- La5Ge3Se in P63/mcm: r2SCAN hull distance 94 meV per atom, cohesive energy (E_coh) 4.94 eV per atom, density of states at the Fermi energy 0.56 per eV per atom, unrenormalised electronic heat capacity coefficient 11.97 mJ/(mol K²), ρ 6.28 g cm⁻³
- antiperovskite Sr3SnO in Pm-3m: r²SCAN+rVV10 hull distance 0.0 meV per atom, cohesive energy (E_coh) 4.17 eV per atom, density of states at the Fermi energy 0.003 per eV per atom, unrenormalised electronic heat capacity coefficient 0.040 mJ/(mol K²), ρ 4.91 g cm⁻³, SOC-corrected formation energy -1.745 eV per atom; vs expt.: density 4.78 g/cm³ (perovskite type)
- alpha-germanium monotelluride (GeTe): r²SCAN+rVV10 vibrational entropy S_vib at T = 50 K 14.8 J/(mol K), vibrational entropy S_vib at T = 100 K 38.2 J/(mol K), vibrational entropy S_vib at T = 200 K 69.2 J/(mol K), vibrational entropy S_vib at T = 298 K 88.4 J/(mol K), vibrational entropy S_vib at T = 600 K 122.8 J/(mol K), vibrational entropy S_vib at T = 1000 K 148.2 J/(mol K); vs expt.: standard entropy 88.9 J/(mol K) (trigonal, 298 K)
- NbMoPt6 in P4/mmm: PBEsol+DMFT Sommerfeld coefficient 42.616 mJ/(mol K²)